Computed values

* Pd₂Cu₃ (#12): r²SCAN energy above hull 13 meV/atom, cohesive energy 4.08 eV/atom, states at Fermi level 0.31 per eV per atom, unenhanced Sommerfeld coefficient 3.65 mJ/(mol K²), density 10.35 g/cm³
* Ag₂RhCl₆ (#148): r2SCAN+rVV10 energy above hull 24 meV/atom, cohesive energy 2.97 eV/atom, states at Fermi level 0.87 per eV per atom, unenhanced Sommerfeld coefficient 18.45 mJ/(mol K²), density 4.43 g/cm³
* Ba2Eu3Si7 (P-62m): r²SCAN energy above hull 0.0 meV/atom, cohesive energy 4.19 eV/atom, states at Fermi level 0.43 per eV per atom, unenhanced Sommerfeld coefficient 12.2 mJ/(mol K²), density 5.06 g/cm³
* Sc₅Si₂S₂ (#64): r²SCAN energy above hull 78 meV/atom, cohesive energy 5.26 eV/atom, states at Fermi level 0.66 per eV per atom, unenhanced Sommerfeld coefficient 13.86 mJ/(mol K²), density 3.51 g/cm³
* ZrP₂ (#129): r²SCAN energy above hull 39 meV/atom, cohesive energy 5.20 eV/atom, states at Fermi level 0.32 per eV per atom, unenhanced Sommerfeld coefficient 2.25 mJ/(mol K²), density 5.02 g/cm³ [experimental value: ZrP2 (phase not stated): density = 5.1 g/cm³ (orthorhombic)]
* RhPd4 (R-3m): r²SCAN energy above hull 28 meV/atom, cohesive energy 4.34 eV/atom, states at Fermi level 1.07 per eV per atom, unenhanced Sommerfeld coefficient 12.55 mJ/(mol K²), density 11.87 g/cm³
* MgZn₃ (#59): r²SCAN energy above hull 54 meV/atom, cohesive energy 1.60 eV/atom, states at Fermi level 0.24 per eV per atom, unenhanced Sommerfeld coefficient 2.24 mJ/(mol K²), density 5.68 g/cm³
* CaTaRu₂ (#123): r²SCAN energy above hull 56 meV/atom, cohesive energy 5.87 eV/atom, states at Fermi level 0.40 per eV per atom, unenhanced Sommerfeld coefficient 3.76 mJ/(mol K²), density 10.03 g/cm³, formation energy with spin-orbit coupling -0.215 eV/atom
* LaNi₆Zn₆ (#71): r²SCAN energy above hull 54 meV/atom, cohesive energy 3.38 eV/atom, states at Fermi level 0.48 per eV per atom, unenhanced Sommerfeld coefficient 14.7 mJ/(mol K²), density 8.32 g/cm³
* Sr2Ag4AlSn3 (P-4m2): r²SCAN energy above hull 42 meV/atom, cohesive energy 3.18 eV/atom, states at Fermi level 0.41 per eV per atom, unenhanced Sommerfeld coefficient 9.6 mJ/(mol K²), density 6.73 g/cm³, formation energy with spin-orbit coupling -0.339 eV/atom
* Ta₂Ru₆B (#225): r²SCAN energy above hull 13 meV/atom, cohesive energy 7.02 eV/atom, states at Fermi level 0.63 per eV per atom, unenhanced Sommerfeld coefficient 13.32 mJ/(mol K²), density 13.2 g/cm³, formation energy with spin-orbit coupling -0.371 eV/atom
* MgCu4ZnAl2 (P4/mmm): r²SCAN energy above hull 56 meV/atom, cohesive energy 3.42 eV/atom, states at Fermi level 0.19 per eV per atom, unenhanced Sommerfeld coefficient 3.52 mJ/(mol K²), density 6.25 g/cm³
* Pt₂Ag₂Au₃ (#12): r²SCAN energy above hull 13 meV/atom, cohesive energy 3.95 eV/atom, states at Fermi level 0.37 per eV per atom, unenhanced Sommerfeld coefficient 6.09 mJ/(mol K²), density 16.97 g/cm³, formation energy with spin-orbit coupling -0.040 eV/atom
* BaCa₃Al₈ (#156): r²SCAN energy above hull 59 meV/atom, cohesive energy 3.37 eV/atom, states at Fermi level 0.46 per eV per atom, unenhanced Sommerfeld coefficient 13.1 mJ/(mol K²), density 2.92 g/cm³
* Th₃CmO₈ (#166): r²SCAN energy above hull 13 meV/atom, cohesive energy 7.58 eV/atom, states at Fermi level 0.15 per eV per atom, unenhanced Sommerfeld coefficient 0.41 ×10⁻⁴ k_B/K per atom, density 10.35 g/cm³, net moment 6 μB per formula unit
* Mn₆FeCo₅ (#71): r²SCAN energy above hull 132 meV/atom, cohesive energy 4.06 eV/atom, states at Fermi level 0.56 per eV per atom, unenhanced Sommerfeld coefficient 15.8 mJ/(mol K²), density 7.94 g/cm³
* Th₂Mn₁₂P₇ (#174): r²SCAN energy above hull 7 meV/atom, cohesive energy 4.26 eV/atom, states at Fermi level 0.52 per eV per atom, unenhanced Sommerfeld coefficient 25.8 mJ/(mol K²), density 7.28 g/cm³, formation energy with spin-orbit coupling -0.720 eV/atom
* V6W5Ru (Immm): r²SCAN energy above hull 18 meV/atom, cohesive energy 6.34 eV/atom, states at Fermi level 0.49 per eV per atom, unenhanced Sommerfeld coefficient 13.9 mJ/(mol K²), density 12.9 g/cm³, formation energy with spin-orbit coupling -0.152 eV/atom
* K₂CrPN₄ (#82): r²SCAN energy above hull 31 meV/atom, cohesive energy 4.07 eV/atom, states at Fermi level 0.07 per eV per atom, unenhanced Sommerfeld coefficient 1.44 mJ/(mol K²), density 3.17 g/cm³
* FePt₂Ag (#166): r²SCAN energy above hull 62 meV/atom, cohesive energy 4.90 eV/atom, states at Fermi level 0.55 per eV per atom, unenhanced Sommerfeld coefficient 5.20 mJ/(mol K²), density 15.26 g/cm³, formation energy with spin-orbit coupling -0.154 eV/atom
* Ca2PdGa12 (P4/mmm): r²SCAN energy above hull 4 meV/atom, cohesive energy 3.20 eV/atom, states at Fermi level 0.25 per eV per atom, unenhanced Sommerfeld coefficient 8.7 mJ/(mol K²), density 5.88 g/cm³
* monoclinic Nb₆C₅: r²SCAN energy above hull 0.0 meV/atom, cohesive energy 7.67 eV/atom, states at Fermi level 0.36 per eV per atom, unenhanced Sommerfeld coefficient 9.3 mJ/(mol K²), density 7.63 g/cm³
* Sr₂Pd₃Sn₄Ge (#115): r²SCAN energy above hull 45 meV/atom, cohesive energy 3.91 eV/atom, states at Fermi level 0.38 per eV per atom, unenhanced Sommerfeld coefficient 8.9 mJ/(mol K²), density 7.28 g/cm³, formation energy with spin-orbit coupling -0.626 eV/atom
* SrNi2Zn2 (I4/mmm): r²SCAN energy above hull 105 meV/atom, cohesive energy 2.93 eV/atom, states at Fermi level 0.47 per eV per atom, unenhanced Sommerfeld coefficient 5.55 mJ/(mol K²), density 6.42 g/cm³